With HSE06, we obtain for cesium rubidium gold antimonide (CsRb2Au3Sb2) (R-3m) a volume of the conventional unit cell (hexagonal axes, Z = 3) of 849.6 Å³ and a volume per atom of 35.40 Å³. Calculations on body-centered tetragonal indium with B3LYP yield a unit cell volume (2 atoms) of 58.82 Å³ and a volume per atom of 29.41 Å³. With r²SCAN, we obtain for B1 lead(II) sulfide a conventional cell volume of 213.8 Å³ and a number of atoms in the cell of 8. With r²SCAN, we obtain for magnesium cadmium zinc sulfide (MgCdZn2S4) (Amm2) a unit cell volume of 347.0 Å³ and a number of atoms in the cell of 16. Calculations on sodium hafnate (C2/c) with r2SCAN+D3(BJ) yield a conventional cell volume (24 atoms) of 347.7 Å³. With PET-OMat-S (machine-learned potential), we obtain for intermetallic RuCoAl2 (P4/mmm) a conventional cell volume (Z = 1) of 50.62 Å³. Calculations on Li3GaP2O8 (C2/m) with PBEsol yield a unit cell volume of 265.0 Å³, a number of formula units Z of 2 and a volume per atom of 9.463 Å³. With r²SCAN, we obtain for intermetallic VCrRu10 (P1) a unit-cell volume of 160.4 Å³ and a number of formula units Z of 1. With r²SCAN, we obtain for ZrPtGe (P-62m) a cell volume of 155.0 Å³, a number of atoms in the cell of 9 and a volume per atom of 17.22 Å³. With r2SCAN+U, we obtain for strontium tin vanadium fluoride (SrSnVF6) (P-31c) a cell volume V of 287.1 Å³, a number of formula units Z of 2 and a volume per atom of 15.95 Å³. With r²SCAN, we obtain for Na7Al3O8 (P-1) a unit cell volume (36 atoms) of 457.9 Å³ and a volume per atom of 12.72 Å³. With PBEsol, we obtain for scandium copper silicide (ScCuSi) (P-62m) a cell volume of 135.6 Å³ and a number of formula units Z of 3. Calculations on lanthanum osmium silicide (LaOs2Si2) (I4/mmm) with r²SCAN yield a unit cell volume of 179.6 Å³ and a number of formula units Z of 2. With PBEsol, we obtain for scandium manganese germanide (ScMnGe) (I4/mmm) a cell volume V of 191.6 Å³ and a number of formula units Z of 4. Calculations on intermetallic ZrRh5In4 (P4/mmm) with r²SCAN yield a cell volume V (10 atoms) of 167.3 Å³. Calculations on Cd2SnSe4 (I-4) with r²SCAN yield a unit cell volume (14 atoms) of 406.0 Å³ and a volume per atom of 29.00 Å³. Calculations on Ca2Ge (Pnma) with r²SCAN yield a volume of the conventional unit cell of 333.2 Å³ and a number of atoms in the cell of 12. With BLYP, we obtain for indium scandium nitride (InScN2) (P3m1) a volume of the unit cell (4 atoms) of 63.83 Å³. Calculations on tantalum sulfide (Ta3S4) (P63/m) with r2SCAN+rVV10 yield a volume of the unit cell (14 atoms) of 265.2 Å³ and a volume per atom of 18.94 Å³. With SevenNet-l3i5 (machine-learned potential), we obtain for Ge2LaO6Ta (P4/mmm) a unit cell volume (Z = 1) of 156.9 Å³. Calculations on Y2O2Se (I4/mmm) with PET-OMat-S (machine-learned potential) yield a volume of the unit cell (Z = 2) of 178.8 Å³ and a volume per atom of 17.88 Å³. Calculations on calcium niobium molybdenum oxide (Ca2NbMoO6) (P21/c) with r²SCAN yield a volume of the unit cell of 242.6 Å³ and a number of formula units Z of 2. With PBEsol, we obtain for francium bismuth nitride (FrBiN2) (Fd-3m) a conventional cell volume of 882.6 Å³ and a number of formula units Z of 8. With r²SCAN, we obtain for Cu2SiS3 (P42/mnm) a volume of the conventional unit cell of 437.5 Å³ and a number of atoms in the cell of 24. With r2SCAN+U+rVV10, we obtain for Cl2H2Mn (C2/m) a volume of the conventional unit cell of 192.4 Å³ and a number of atoms in the cell of 10. With r2SCAN+rVV10, we obtain for Cl4F3In5 (C2/m) a cell volume V (24 atoms) of 600.0 Å³. With r2SCAN+rVV10, we obtain for magnesium silver antimonide (Mg3AgSb3) (P3m1) a unit cell volume (Z = 1) of 177.6 Å³. Calculations on AsBaMn2N2 (P-1) with r²SCAN yield a unit cell volume of 235.1 Å³, a number of atoms in the cell of 12 and a volume per atom of 19.59 Å³. Calculations on intermetallic Ag2Zn2Ga3 (C2/m) with r²SCAN yield a volume of the conventional unit cell of 233.8 Å³, a number of formula units Z of 2 and a volume per atom of 16.70 Å³. With PBE, we obtain for intermetallic PdAu5Sn2 (Pmm2) a conventional cell volume (8 atoms) of 152.0 Å³ and a volume per atom of 19.00 Å³. Calculations on strontium calcium oxide (SrCa3O4) (C2/m) with r²SCAN yield a conventional cell volume of 234.1 Å³ and a number of atoms in the cell of 16. With PET-OMat-S (machine-learned potential), we obtain for Cd2SnGeAs4 (I-4) a cell volume of 447.7 Å³, a number of formula units Z of 2 and a volume per atom of 27.98 Å³.